At the r2SCANh level, C49 ZrSi₂ shows a volume of the conventional unit cell of 199.8 Å³ and a number of atoms in the cell of 12.

According to DFT (PBEsol), rhombohedral AgLi₄NBr₂ (space group R-3m, no. 166) has a volume of the conventional unit cell (hexagonal axes) of 380.3 Å³ and a number of formula units Z of 3.

According to r2SCAN meta-GGA, tetragonal VNi (space group P4/mmm, no. 123) has a volume of the conventional unit cell of 23.16 Å³ and a number of formula units Z of 1.

At the r2SCAN meta-GGA level, rhombohedral Mg₃ZnGaTaO₈ (space group R3m, no. 160) shows a volume of the conventional unit cell (hexagonal axes) of 454.0 Å³, a number of atoms in the cell of 42 and a volume per atom of 10.81 Å³.

At the r2SCAN+rVV10 level, triclinic C₂₆H₂₆BrN₃O₃ (space group P1, no. 1) shows a volume of the conventional unit cell (59 atoms) of 571.1 Å³.

At the DFT (PBEsol) level, tetragonal HfZrW₂Ge₂ (space group I4mm, no. 107) shows a volume of the conventional unit cell of 207.5 Å³ and a number of formula units Z of 2.

At the BLYP level, orthorhombic MgZn₃O₄ (space group Pmm2, no. 25) shows a volume of the conventional unit cell of 101.9 Å³ and a number of formula units Z of 1.

According to DFT (PBE), orthorhombic Ag₁₂Sn₃Sb (space group Pmm2, no. 25) has a volume of the conventional unit cell of 312.3 Å³, a number of formula units Z of 1 and a volume per atom of 19.52 Å³.

According to BEEF-vdW, trigonal Pb₃STe₂ (space group P-3m1, no. 164) has a volume of the conventional unit cell (6 atoms) of 200.3 Å³.

According to PET-OMat-S+D3(BJ) (machine-learned potential), orthorhombic Na₂CaSe₂ (space group Ibam, no. 72) has a volume of the conventional unit cell of 575.6 Å³, a number of atoms in the cell of 20 and a volume per atom of 28.78 Å³.

According to r2SCAN meta-GGA, hexagonal ScCd₂ (space group P6/mmm, no. 191) has a volume of the conventional unit cell of 64.62 Å³ and a number of formula units Z of 1.

According to MACE-MPA-0 (machine-learned potential), trigonal BaAl₂ZrO₆ (space group P-3m1, no. 164) has a volume of the conventional unit cell of 132.3 Å³, a number of atoms in the cell of 10 and a volume per atom of 13.23 Å³.